DFT results

LiIrAl2 (Fm-3m); r2SCAN meta-GGA; Drude plasma frequency: 7.32 eV; rms Fermi velocity ⟨v_F²⟩^(1/2): 8.65 ×10⁵ m/s; bulk resistivity × electron mean free path: 8.37 ×10⁻¹⁶ Ω m²
HfAu2 (I4/mmm, no. 139); r2SCAN meta-GGA; Drude plasma frequency: 3.26 eV; rms Fermi velocity ⟨v_F²⟩^(1/2): 4.59 ×10⁵ m/s; bulk resistivity × electron mean free path: 24.3 ×10⁻¹⁶ Ω m²; min. plasma freq.: 2.88 eV; maximum plasma frequency: 3.43 eV; electrical resistivity times electron mean free path (ρ·λ) for transport along the best axis: 21.8 ×10⁻¹⁶ Ω m²
FePt9In2 (P4/mmm, no. 123); r2SCAN meta-GGA; Drude plasma frequency: 4.10 eV; rms Fermi velocity ⟨v_F²⟩^(1/2): 3.94 ×10⁵ m/s; bulk resistivity × electron mean free path: 13.0 ×10⁻¹⁶ Ω m²; min. plasma freq.: 3.67 eV; maximum plasma frequency: 4.29 eV; electrical resistivity times electron mean free path (ρ·λ) for transport along the best axis: 11.9 ×10⁻¹⁶ Ω m²
La2Ir4AlSn3 (P-4m2, no. 115); r2SCAN meta-GGA; Drude plasma frequency: 3.54 eV; rms Fermi velocity ⟨v_F²⟩^(1/2): 3.87 ×10⁵ m/s; bulk resistivity × electron mean free path: 16.6 ×10⁻¹⁶ Ω m²; min. plasma freq.: 2.64 eV; maximum plasma frequency: 3.91 eV; electrical resistivity times electron mean free path (ρ·λ) for transport along the best axis: 14.1 ×10⁻¹⁶ Ω m²